Calculated properties

Compound	Symmetry	Theory	Result
K2ThMo3O12	C2/c	r²SCAN	second-order elastic constant C$_{46}$ -2.1 GPa
Al$_{13}$Co$_{4}$	C2/m, #12	r²SCAN	second-order elastic constant C$_{44}$ 64.8 GPa; second-order elastic constant C$_{55}$ 96.9 GPa; second-order elastic constant C$_{66}$ 74.6 GPa; second-order elastic constant C$_{15}$ -17.8 GPa; second-order elastic constant C$_{25}$ 9.5 GPa; second-order elastic constant C$_{35}$ 30.4 GPa
Ag$_{2}$SrZn$_{3}$	P6/mmm, #191	r²SCAN	second-order elastic constant C$_{11}$ 97.9 GPa; second-order elastic constant C$_{12}$ 44.7 GPa; second-order elastic constant C$_{13}$ 51.0 GPa; second-order elastic constant C$_{33}$ 129 GPa; second-order elastic constant C$_{44}$ 26.7 GPa
Pr$_{2}$S$_{5}$Zr	Pnma, #62	r²SCAN	second-order elastic constant C$_{11}$ 108 GPa; second-order elastic constant C$_{12}$ 72.5 GPa; second-order elastic constant C$_{13}$ 40.4 GPa; second-order elastic constant C$_{22}$ 165 GPa; second-order elastic constant C$_{23}$ 67.4 GPa; second-order elastic constant C$_{33}$ 137 GPa